First-principles data

We ran DFT-PBE on AlB2-type niobium diboride [P6/mmm, no. 191] ([11-20] axis strained by +2%, remaining dimensions unchanged) and found that its D(E) averaged from about 0.2 eV below to about 0.2 eV above E<sub>F</sub> is 0.337 states/eV per atom and its Fermi velocity averaged over the Fermi surface is 8.152 10⁵ m/s.
We ran DFT (LDA) on tetragonal ruthenium(IV) oxide (RuO<sub>2</sub>) [P4<sub>2</sub>/mnm, no. 136] ([001] axis strained by +1%, remaining dimensions unchanged) and found that its D(E) averaged from about 0.2 eV below to about 0.2 eV above E<sub>F</sub> is 0.558 states/eV per atom, its energy relative to the unstrained structure is 1.645 meV atom⁻¹ and its uniaxial tensile stress (negative in compression) is 6.115 GPa.
When tetragonal Mo-Ta-W compound MoTaW<sub>2</sub> [P4mm, no. 99] (with the lattice vectors of TiTaW<sub>2</sub>) is calculated with optB88-vdW, the D(E) averaged from about 0.2 eV below to about 0.2 eV above E<sub>F</sub> is 0.451 states/eV per atom and the Fermi velocity averaged over the Fermi surface is 7.199 10⁵ m/s.
When ScAg2Al [Fm-3m] is calculated with DFT-PBEsol, the D(E) averaged from about 0.2 eV below to about 0.2 eV above E<sub>F</sub> is 0.403 states/eV per atom, the Fermi velocity averaged over the Fermi surface is 5.835 10⁵ m/s, the G<sub>Hill</sub> is 32.35 GPa, the VRH Young's modulus is 88.19 GPa, the elastic stiffness coefficient c<sub>11</sub> is 124.2 GPa and the elastic stiffness coefficient c<sub>12</sub> is 98.91 GPa.
When cubic calcium gold antimonide (CaAuSb) [F-43m, no. 216] is calculated with WC, the D(E) averaged from about 0.2 eV below to about 0.2 eV above E<sub>F</sub> is 0.085 states/eV per atom.
When D03 Cu<sub>3</sub>Al (external pressure of 10 GPa) is calculated with DFT (r2SCAN), the D(E) averaged from about 0.2 eV below to about 0.2 eV above E<sub>F</sub> is 0.249 states/eV per atom, the Fermi velocity averaged over the Fermi surface is 12.29 10⁵ m/s, the direction-averaged Drude plasma frequency is 9.476 eV and the (ρλ)_avg over directions is 6.893 10⁻¹⁶ Ω m².
We ran LDA+SOC on CaCu5-type YCu<sub>5</sub> and found that its D(E) averaged from about 0.2 eV below to about 0.2 eV above E<sub>F</sub> is 0.521 states/eV per atom.
We ran vdW-DF-C09 on NaCl-type indium monotelluride ((111)-plane biaxial strain: -2%) and found that its D(E) averaged from about 0.2 eV below to about 0.2 eV above E<sub>F</sub> is 0.457 states/eV per atom, its Fermi velocity averaged over the Fermi surface is 10.03 10⁵ m/s and its average in-plane stress (tensile positive) is -1.320 GPa.
We ran DFT-PBE on fcc tungsten and found that its D(E) averaged from about 0.2 eV below to about 0.2 eV above E<sub>F</sub> is 1.295 states/eV per atom and its Fermi velocity averaged over the Fermi surface is 4.792 10⁵ m/s.
We ran DFT-PBEsol on C15 ZrW<sub>2</sub> and found that its D(E) averaged from about 0.2 eV below to about 0.2 eV above E<sub>F</sub> is 0.441 states/eV per atom, its direction-averaged Drude plasma frequency is 4.702 eV and its (ρλ)_avg over directions is 14.33 10⁻¹⁶ Ω m².
We ran DFT-PBEsol on tetragonal yttrium dicarbide (under +2.25% shear between [001] and [100]) and found that its D(E) averaged from about 0.2 eV below to about 0.2 eV above E<sub>F</sub> is 0.255 states/eV per atom, its Fermi velocity averaged over the Fermi surface is 9.365 10⁵ m/s, its direction-averaged Drude plasma frequency is 7.065 eV, its (ρλ)_avg over directions is 10.09 10⁻¹⁶ Ω m², its energy relative to the unstrained structure is 0.048 meV atom⁻¹ and its shearing stress (τ) is 0.083 GPa.
We ran DFT-PBE on cubic barium (Ba) [Fm-3m, no. 225] and found that its D(E) averaged from about 0.2 eV below to about 0.2 eV above E<sub>F</sub> is 1.675 states/eV per atom, its Fermi velocity averaged over the Fermi surface is 2.398 10⁵ m/s, its direction-averaged Drude plasma frequency is 2.429 eV and its (ρλ)_avg over directions is 25.63 10⁻¹⁶ Ω m².
When a film with its surfaces parallel to the (10-10) planes of CV<sub>2</sub> (≈10 Å thick, V → Nb substitution at the outermost V sites) is calculated with DFT-PBEsol, the D(E) averaged from about 0.2 eV below to about 0.2 eV above E<sub>F</sub> is 0.745 states/eV per atom, the degree of spin polarisation around E<sub>F</sub> is -2.53 % and the largest local magnetic moment (spin contribution) is 0.031 μ_B.
When AlB2-type ZrB2 [P6/mmm] (at 5 GPa) is calculated with DFT-PBEsol, the D(E) averaged from about 0.2 eV below to about 0.2 eV above E<sub>F</sub> is 0.096 states/eV per atom, the direction-averaged Drude plasma frequency is 4.528 eV, the ħω_p,ab is 4.606 eV, the c-axis Drude plasma frequency is 4.369 eV, the (ρλ)_avg over directions is 22.36 10⁻¹⁶ Ω m² and the ab-plane ρ × λ is 21.61 10⁻¹⁶ Ω m².
We ran DFT-PBE on trigonal Ga<sub>2</sub>NAs [P3m1, no. 156] ((0001)-plane biaxial strain: +2.4%, cell clamped out of plane) and found that its D(E) averaged from about 0.2 eV below to about 0.2 eV above E<sub>F</sub> is 0.138 states/eV per atom.
When tetragonal zirconium molybdenum carbide (ZrMoC) [I4<sub>1</sub>md, no. 109] is calculated with optB88-vdW, the D(E) averaged from about 0.2 eV below to about 0.2 eV above E<sub>F</sub> is 0.594 states/eV per atom.